First-principles data

Task: estimate the HSE06 result for Pb<sub>3</sub>SnS<sub>4</sub> (space group C2/c) (-1.5% uniaxial strain along [001]) (remark: doubtful: the cell may not be fully relaxed).
Answer: shortest Sn–neighbor distance in the first coordination shell 2.883 Å and longest Sn–neighbour distance in the first coordination sphere 2.968 Å